Simulation summary

compound, symmetry, functional, remark, result
hexagonal ordered In₀.₅Al₀.₅N, P6̄m2, r2SCAN, -, volume of the conventional unit cell 50.38 Å³; number of atoms in the cell 4; volume per atom 12.59 Å³
Ga4N3As, R3m, PBE, -, "volume of the conventional unit cell (hexagonal axes, 24 atoms) 349.2 Å³"
monoclinic Re₂Sb₄O₁₃, P2₁/c, r2SCAN+rVV10, -, volume of the conventional unit cell (Z = 2) 609.9 Å³
rhombohedral ordered Al₀.₈Ga₀.₂N, R3̄m, PBEsol, -, volume of the conventional unit cell (hexagonal axes) 255.1 Å³; number of atoms in the cell 30
trigonal WGaAlO₆, P3̄1c, r2SCAN, -, volume of the conventional unit cell 178.3 Å³; number of atoms in the cell 18; volume per atom 9.904 Å³
trigonal Sn₂Cd₄STe₅, P3m1, MACE-MPA-0 (machine-learned potential), -, volume of the conventional unit cell 345.1 Å³; number of formula units Z 1
rhombohedral strontium zinc oxide, R3̄m, rigid-ion Morse (force field), doubtful: it relaxed to a cell whose proportions differ from the given one's by over 8%, volume of the conventional unit cell (hexagonal axes) 235.9 Å³; number of atoms in the cell 12; volume per atom 19.66 Å³
MgAg2Zn, P4/mmm, SG4, -, volume of the conventional unit cell (4 atoms) 65.18 Å³
PdSb2, Pa-3, PBE, -, volume of the conventional unit cell 282.6 Å³; number of atoms in the cell 12
cubic europium telluride, Fm3̄m, PBEsol, -, volume of the conventional unit cell (8 atoms) 258.8 Å³
Y2SiC2N6, C2/m, PBEsol, -, volume of the conventional unit cell 285.3 Å³; number of atoms in the cell 22; volume per atom 12.97 Å³
tetragonal K₂MgSiSe₄, I4̄2m, LDA, -, volume of the conventional unit cell 478.0 Å³; number of atoms in the cell 16
hexagonal ZrHf, P6̄m2, PET-MAD-S 1.6 (machine-learned potential), -, volume of the conventional unit cell 46.08 Å³; number of formula units Z 1; volume per atom 23.04 Å³
half-Heusler PdMgSb, F4̄3m, r2SCAN, -, volume of the conventional unit cell (Z = 4) 249.5 Å³; volume per atom 20.79 Å³
orthorhombic Rh₂Mg₂B, Cmce, r2SCAN, -, volume of the conventional unit cell 279.4 Å³; number of atoms in the cell 20
HgCd2Te3, Cc, r2SCAN+rVV10, -, volume of the conventional unit cell (24 atoms) 831.4 Å³